First-principles data

Q: What does DFT (PBEsol) give for Al2HfZn3 (P4/mmm)?
A: The unit cell volume is 94.81 Å³ and the number of formula units Z is 1.

Task: estimate the PET-OMat-S (machine-learned potential) result for tetragonal Al₂BP₃ (#119).
Answer: unit cell volume (Z = 2) 211.0 Å³

Q: What does r2SCAN meta-GGA give for orthorhombic Mg₂Co₂In (#71)?
A: The unit cell volume (Z = 2) is 169.1 Å³.

Q: What does PBE+D3(BJ) give for cubic LiMg₂Ga (#225)?
A: The unit cell volume (Z = 4) is 278.6 Å³.

Q: What does r2SCAN meta-GGA give for LiGaSiS4 (I-4)?
A: The unit cell volume is 298.3 Å³ and the number of atoms in the cell is 14.

Task: estimate the DFT (PBEsol) result for Zr2Ir2CoNiAl2 (P-4m2).
Answer: unit cell volume 118.7 Å³ and number of formula units Z 1

Task: estimate the revPBE result for NdAlGe (I41md).
Answer: unit cell volume 274.4 Å³, number of atoms in the cell 12 and volume per atom 22.87 Å³

Task: estimate the r2SCAN meta-GGA result for orthorhombic Cu₂SiSe₃ (#44).
Answer: unit cell volume 248.6 Å³, number of formula units Z 2 and volume per atom 20.71 Å³

Task: estimate the r2SCAN meta-GGA result for orthorhombic ThGe (#62).
Answer: unit cell volume (Z = 4) 207.0 Å³

Task: estimate the BLYP result for BaMgCu (P-6m2).
Answer: unit cell volume (3 atoms) 95.86 Å³

Task: estimate the r2SCAN+rVV10 result for monoclinic BaTe₂O₄F₂·H₂O (#15).
Answer: unit cell volume (Z = 4) 694.6 Å³ and volume per atom 14.47 Å³

Task: estimate the HSE06 hybrid DFT result for orthorhombic CsHoZnSe₃ (#63).
Answer: unit cell volume 734.4 Å³, number of formula units Z 4 and volume per atom 30.60 Å³

Q: What does DFT (PBEsol) give for tetragonal LaPt₂O₄ (#88)?
A: The unit cell volume is 361.2 Å³ and the number of atoms in the cell is 28.

Q: What does r2SCAN meta-GGA give for tetragonal Ta₄Nb₃Re (#123)?
A: The unit cell volume is 140.1 Å³ and the number of atoms in the cell is 8.

Q: What does r2SCAN meta-GGA give for monoclinic La₂RuGe (#11)?
A: The unit cell volume is 204.7 Å³ and the number of formula units Z is 2.

Q: What does r2SCAN meta-GGA give for monoclinic AgSbO₂ (#15)?
A: The unit cell volume (Z = 4) is 268.0 Å³ and the volume per atom is 16.75 Å³.

Q: What does HSE06+D3 give for monoclinic Cu₂ZnIn₂S₅ (#8)?
A: The unit cell volume (Z = 2) is 407.2 Å³.

Q: What does DFT (PBE) give for hexagonal In₂GaAlO₆ (#187)?
A: The unit cell volume is 117.0 Å³ and the number of formula units Z is 1.

Q: What does r2SCAN+U give for AgW(PO4)2 (C2/m)?
A: The unit cell volume is 343.0 Å³, the number of formula units Z is 2 and the volume per atom is 14.29 Å³.

Q: What does PET-OMat-S (machine-learned potential) give for tetragonal Co₂N (#136)?
A: The unit cell volume (Z = 2) is 55.18 Å³.

Q: What does r2SCAN meta-GGA give for GaHf3N2 (P63/mmc)?
A: The unit cell volume (Z = 2) is 169.0 Å³.

Task: estimate the r2SCAN meta-GGA result for tetragonal WMoO₆ (#99).
Answer: unit cell volume 112.5 Å³, number of formula units Z 1 and volume per atom 14.07 Å³

Task: estimate the PBE+D3(BJ) result for rhombohedral In₂TeSe (#160).
Answer: unit cell volume (hexagonal axes, 12 atoms) 383.7 Å³ and volume per atom 31.98 Å³

Q: What does PET-OMat-S (machine-learned potential) give for orthorhombic Nb₄Mo₃Ru (#47)?
A: The unit cell volume (8 atoms) is 133.7 Å³ and the volume per atom is 16.72 Å³.